Calculated properties

We ran DFT-r2SCAN on LuNbO<sub>3</sub> in P2<sub>1</sub>, #4 and found that its unit-cell volume is 243.8 Å³, its number of atoms in the cell is 20 and its volume per atom is 12.19 Å³.
We ran r2SCAN+D3 on GaBr3 in P21/c and found that its unit-cell volume is 518.1 Å³ and its number of formula units Z is 4.
We ran PBEsol0+SOC on ordered HgS<sub>0.5</sub>Te<sub>0.5</sub> in P3m1, #156 and found that its unit cell volume is 347.4 Å³ and its number of atoms in the cell is 12.
We ran DFT-r2SCAN on Ru<sub>4</sub>Si<sub>3</sub> in Pnma, #62 and found that its unit cell volume is 355.3 Å³ and its number of formula units Z is 4.
We ran DFT-PBEsol on Sr<sub>2</sub>Au<sub>3</sub>Ga in Pmm2, #25 and found that its cell volume is 146.2 Å³ and its number of formula units Z is 1.
We ran MACE-MPA-0 (machine-learned potential) on Sn3S2Se in Fmmm and found that its cell volume V is 625.1 Å³, its number of formula units Z is 4 and its volume per atom is 26.05 Å³.
When Nb10AgAu in C2/m is calculated with DFT-HSE06, the unit cell volume (Z = 2) is 424.7 Å³.
When TiWSi<sub>4</sub> in Amm2, #38 is calculated with SevenNet-0 (machine-learned potential), the volume of the unit cell is 169.5 Å³ and the number of atoms in the cell is 12.
We ran DFT-r2SCAN on Sr2Mg2HfScPd4 in C222 and found that its unit cell volume is 457.8 Å³ and its number of formula units Z is 2.
When TaVS5 in Pm is calculated with PET-OMAD-S (machine-learned potential), the unit cell volume (7 atoms) is 145.3 Å³ and the volume per atom is 20.76 Å³.
When Li2MgSnS4 in Pc is calculated with r2SCAN+rVV10, the cell volume V (16 atoms) is 352.2 Å³.
We ran DFT-PBEsol on Ti<sub>4</sub>SiC<sub>3</sub> MAX phase and found that its volume of the unit cell (16 atoms) is 180.9 Å³.
When InGa<sub>3</sub>Sb<sub>2</sub>As<sub>2</sub> in Amm2, #38 is calculated with SevenNet-0 (machine-learned potential), the cell volume V is 452.9 Å³, the number of atoms in the cell is 16 and the volume per atom is 28.30 Å³.
We ran DFT-r2SCAN on InGaAsP in I2<sub>1</sub>2<sub>1</sub>2<sub>1</sub>, #24 and found that its volume of the conventional unit cell is 385.6 Å³ and its number of atoms in the cell is 16.
When PbFCl-type LaOCl is calculated with DFT-PBE, the cell volume (Z = 2) is 119.4 Å³.
When YAlN<sub>2</sub> in P3m1, #156 is calculated with PET-OMat-S (machine-learned potential), the conventional cell volume (4 atoms) is 57.96 Å³.
When TaZrTi<sub>2</sub>O<sub>8</sub> in P422, #89 is calculated with DFT-r2SCAN, the volume of the unit cell (12 atoms) is 123.5 Å³.
We ran r2SCAN+D4 on TaXe<sub>15</sub>N<sub>16</sub>H<sub>16</sub>O<sub>48</sub>F<sub>32</sub> in Cm, #8 and found that its volume of the conventional unit cell (256 atoms) is 3786 Å³.
We ran DFT-r2SCAN on NiZrF<sub>6</sub> in Fm-3m, #225 and found that its volume of the conventional unit cell is 511.4 Å³, its number of atoms in the cell is 32 and its volume per atom is 15.98 Å³.
We ran DFT-HSE06 on thallium tin triiodide in R-3 and found that its unit cell volume (hexagonal axes, 30 atoms) is 1442 Å³ and its volume per atom is 48.06 Å³.
We ran DFT-r2SCAN on Cr<sub>3</sub>Al<sub>2</sub>Ge<sub>4</sub> in C2, #5 and found that its volume of the conventional unit cell is 252.2 Å³ and its number of atoms in the cell is 18.
When Ba<sub>2</sub>BiAt in P6<sub>3</sub>/mmc, #194 is calculated with r2SCAN+rVV10, the conventional cell volume is 383.4 Å³ and the number of formula units Z is 2.
We ran SevenNet-l3i5 (machine-learned potential) on Mg<sub>3</sub>Al<sub>2</sub>O<sub>6</sub> in R3m, #160 and found that its cell volume V (hexagonal axes) is 355.5 Å³, its number of formula units Z is 3 and its volume per atom is 10.77 Å³.
We ran PET-OMAD-S (machine-learned potential) on the lead mercury tin telluride Pb3HgSnTe5 in R3m and found that its volume of the unit cell (hexagonal axes, Z = 3) is 948.1 Å³.
We ran DFT-r2SCAN on Sr<sub>2</sub>AuIn<sub>3</sub> in Cm, #8 and found that its unit-cell volume is 337.7 Å³ and its number of formula units Z is 2.
We ran HSEsol+SOC on SnSi<sub>5</sub>N<sub>8</sub> in Pm, #6 and found that its cell volume is 155.8 Å³, its number of formula units Z is 1 and its volume per atom is 11.13 Å³.
We ran DFT-r2SCAN on SiO2 in Cmcm and found that its unit cell volume is 892.8 Å³ and its number of formula units Z is 16.
When Ni2BiTe in Pbcm is calculated with DFT-r2SCAN, the unit cell volume is 299.4 Å³, the number of atoms in the cell is 16 and the volume per atom is 18.71 Å³.
We ran DFT-PBEsol on La<sub>3</sub>Sn in Pm-3m, #221 and found that its volume of the conventional unit cell is 123.6 Å³, its number of atoms in the cell is 4 and its volume per atom is 30.91 Å³.
We ran vdW-DF3-opt1 on TiPdNiGa in F-43m and found that its unit cell volume (16 atoms) is 218.3 Å³.
When tetragonal perovskite PbTiO<sub>3</sub> is calculated with DFT-PBE, the unit cell volume is 70.26 Å³, the number of atoms in the cell is 5 and the volume per atom is 14.05 Å³.
We ran DFT-PBE on La<sub>3</sub>Co<sub>4</sub>Ge<sub>4</sub> in Immm, #71 and found that its volume of the conventional unit cell (22 atoms) is 420.9 Å³.